{"formula": "barium rhodium bromide (Ba5RhBr5)", "sg": "C2/m", "xc": "r²SCAN+rVV10", "unit cell volume (22 atoms) [Å³]": 884.6}
{"formula": "intermetallic LiAg2Al", "sg": "Fm-3m", "xc": "PET-MAD-S 1.6 (machine-learned potential)", "unit cell volume [Å³]": 249.1, "number of formula units Z": 4}
{"formula": "intermetallic MnPt", "sg": "Pmma", "xc": "PET-OMat-S (machine-learned potential)", "remark": "doubtful: it relaxed to a cell whose proportions differ from the given one's by over 8%", "unit cell volume [Å³]": 60.86, "number of formula units Z": 2, "volume per atom [Å³]": 15.21}
{"formula": "Pb5STe4", "sg": "R3m", "xc": "DFT (PBEsol)", "unit cell volume (hexagonal axes) [Å³]": 1234, "number of formula units Z": 3}
{"formula": "Ba2CuS3", "sg": "Immm", "xc": "DFT-LDA", "unit cell volume (Z = 2) [Å³]": 301.1}
{"formula": "NbTiO4", "sg": "Cmmm", "xc": "DFT (PBE)", "unit cell volume (Z = 2) [Å³]": 136.1}
{"formula": "rubidium tantalum selenide (RbTaSe2)", "sg": "P6_3/mmc", "xc": "r²SCAN+rVV10", "unit cell volume [Å³]": 187.4, "number of atoms in the cell": 8}
{"formula": "cubic GeTe", "sg": "Fm-3m", "xc": "r2SCAN meta-GGA", "unit cell volume [Å³]": 213.4, "number of formula units Z": 4, "volume per atom [Å³]": 26.68}
{"formula": "lutetium nickel oxide (LuNiO3)", "sg": "Pnma", "xc": "DFT (PBE)", "unit cell volume [Å³]": 210.0, "number of atoms in the cell": 20}
{"formula": "TiGaAl2", "sg": "I4/mmm", "xc": "DFT-LDA", "unit cell volume (8 atoms) [Å³]": 120.1}
{"formula": "HfTiSiGe", "sg": "Pmm2", "xc": "DFT (PBEsol)", "unit cell volume [Å³]": 132.3, "number of formula units Z": 2}
{"formula": "magnesium rhodium silicide (MgRh2Si)", "sg": "Fm-3m", "xc": "HSE06 hybrid DFT", "unit cell volume (Z = 4) [Å³]": 209.0, "volume per atom [Å³]": 13.07}
{"formula": "chalcopyrite ZnSiP2", "sg": "I-42d", "xc": "r²SCANh", "unit cell volume [Å³]": 302.2, "number of atoms in the cell": 16}
{"formula": "thallium manganese fluoride (TlMnF3)", "sg": "Pm-3m", "xc": "PET-OMat-S (machine-learned potential)", "unit cell volume [Å³]": 80.34, "number of formula units Z": 1, "volume per atom [Å³]": 16.07}
{"formula": "scandium hafnium nitride (Sc3Hf2N4)", "sg": "C2/m", "xc": "r2SCAN meta-GGA", "unit cell volume (18 atoms) [Å³]": 230.6}
{"formula": "Sc3Ni2Cu", "sg": "P4/mmm", "xc": "r2SCAN meta-GGA", "unit cell volume (Z = 1) [Å³]": 96.18}
{"formula": "CdO", "sg": "F-43m", "xc": "WC", "unit cell volume [Å³]": 129.8, "number of formula units Z": 4, "volume per atom [Å³]": 16.22}
{"formula": "chromium nickel antimonide (Cr3NiSb4)", "sg": "P-3m1", "xc": "r2SCAN meta-GGA", "unit cell volume (Z = 1) [Å³]": 162.6}
{"formula": "Ca2TeH2", "sg": "I4/mmm", "xc": "DFT (PBEsol)", "unit cell volume (Z = 2) [Å³]": 181.7, "volume per atom [Å³]": 18.17}
{"formula": "intermetallic CoFe", "sg": "R-3m", "xc": "PET-OMat-S (machine-learned potential)", "unit cell volume (hexagonal axes, 6 atoms) [Å³]": 67.94, "volume per atom [Å³]": 11.32}
{"formula": "Cu2O", "sg": "Pn-3m", "xc": "DFT (PBEsol)", "unit cell volume (Z = 2) [Å³]": 75.43}
{"formula": "magnesium indium aluminum telluride (MgInAlTe4)", "sg": "I-4", "xc": "DFT (PBEsol)", "unit cell volume [Å³]": 460.2, "number of formula units Z": 2}
{"formula": "indium gallium arsenide (In5GaAs6)", "sg": "P31m", "xc": "DFT (PBEsol)", "unit cell volume (Z = 1) [Å³]": 326.3, "volume per atom [Å³]": 27.19}
{"formula": "lanthanum nickel silicide (LaNi2Si2)", "sg": "I4/mmm", "xc": "DFT (PBEsol)", "unit cell volume (Z = 2) [Å³]": 158.7}